Calculated properties

compound & space group & system & method & remark & result \\
\hline
Sr3Ir(CN)3 & P63/m & - & r²SCAN & - & shear modulus 22 GPa; modulus of elasticity in tension 60 GPa \\
Ba₂Sr₃(BO₃)₃Cl & C222₁, orthorhombic & - & DD-RSH-CAM with spin-orbit coupling & - & computed minimum direct energy gap less the fundamental gap with the dielectric-dependent range-separated hybrid DD-RSH-CAM 0.10 eV \\
BaSrIrNiO₆ & F-43m, cubic & - & PBEsol & - & min. optical phonon freq. at Γ (imag. as negative) -74.51 cm⁻¹ \\
KTlHgS₂ & P2/c, monoclinic & - & HSE06 & - & computed band gap Eg 2.08 eV \\
BiO₂ & P4₂/mnm, tetragonal & - & r²SCAN & - & imaginary part of the interband dielectric function at 3 eV 5.1; imaginary part of the interband dielectric function at 5 eV 3.4 \\
FeCo₆Ga₅ & Cmmm, orthorhombic & - & r²SCAN & - & maximum local magnetic moment 3.06 Bohr magnetons; saturation magnetisation μ_0M_s 0.00 T; magnitude of the spin polarization at the Fermi level 0.00 %; E(lowest non-FM order) − E(FM) -15 meV per magnetic atom \\
Hf₆RhSb₂ & P-62m, hexagonal & - & PBEsol with spin–orbit coupling & - & superconducting Tc for a Coulomb pseudopotential of 0.10 0.30 K; superconducting Tc for a Coulomb pseudopotential of 0.16 0.00 K \\
Cs₃CoBr₅(110) & I4/mcm, tetragonal & outermost layer Cs₂Br₂, subsurface Cs, from the bulk band edges & r2SCAN+U+rVV10 & - & CBM depth below vacuum 3.02 eV \\
Sr2YAgSe4 & P2/m & at 2 GPa & DD-PBE0 & - & computed band gap Eg 1.65 eV \\
Sr9Cu2Zn4O14 & C2/m & Al on Zn's site, site 4i at 0.39 0 0.8 & DD-RSH-CAM & - & transition level ε(+/−) measured from the VBM 4.23 eV; transition level ε(+/−) measured down from the CBM 0.57 eV \\
Hf2Pd2InBi & I-42d & holes & r2SCAN with spin–orbit coupling & The undoped crystal's own electrons and holes change the coefficient by 10 μV/K or more up to 10¹⁹ per cm³ at 600 K and up to 10²⁰ at 900 K, and the second set's often at heavier doping and lower temperature too. Those values, of which some even have their sign reversed, hang on the gap, and on giving electrons and holes the same relaxation time. HSE06 gives these bands a gap of 0.46 eV & Seebeck coefficient α for a doping density of 1e+18/cm³ at 600 K 11 uV/K; Seebeck coefficient α for a doping density of 1e+19/cm³ at 600 K 334 uV/K; Seebeck coefficient α for a doping density of 1e+20/cm³ at 600 K 274 uV/K; Seebeck coefficient α for a doping density of 1e+21/cm³ at 600 K 99 uV/K \\
C13H15NO5S & P-1 & - & r2SCAN+rVV10 & - & computed minimum direct energy gap 2.75 eV \\